DFT results

formula & space group & functional & remark & result \\
\hline
SiAs2Se4 & Pccm, No. 49 & rev-vdW-DF2 & - & unit cell volume 373.4 Å³; number of formula units Z 2 \\
NiGa16TiSn6O40 & P1, No. 1 & r2SCANh & - & unit cell volume (Z = 1) 742.4 Å³ \\
PBr4 & Cm & r2SCAN+D4 & - & unit cell volume 696.4 Å³; number of atoms in the cell 20; volume per atom 34.82 Å³ \\
NaMgAsO4 & I-4, No. 82 & r2SCAN+D3(BJ)-ATM & - & unit cell volume (Z = 2) 208.8 Å³ \\
Hf3ZrC2S2 & P3m1, No. 156 & PET-OMat-S (machine-learned potential) & - & unit cell volume (8 atoms) 120.8 Å³ \\
LiCa2PO & P4/mmm, No. 123 & r²SCAN & - & unit cell volume 86.32 Å³; number of atoms in the cell 5; volume per atom 17.26 Å³ \\
AuSbSe2 & R-3m & r²SCAN & - & unit cell volume (hexagonal axes, 12 atoms) 277.6 Å³; volume per atom 23.14 Å³ \\
HfZr2NiRh2Al3 & Amm2 & r²SCAN & - & unit cell volume (18 atoms) 298.6 Å³ \\
YHg & Pm-3m, No. 221 & GGA-PBEsol & doubtful & unit cell volume 49.27 Å³; number of atoms in the cell 2; volume per atom 24.63 Å³ \\
PbZn3Se2Te2 & Pmm2, No. 25 & GGA-PBEsol & - & unit cell volume 229.3 Å³; number of formula units Z 1 \\
Ba2Pd4GaSn3 & P-4m2, No. 115 & r²SCAN & - & unit cell volume (Z = 1) 238.2 Å³ \\
In5P3Sb2 & Imm2, No. 44 & r²SCAN & - & unit cell volume 584.0 Å³; number of formula units Z 2 \\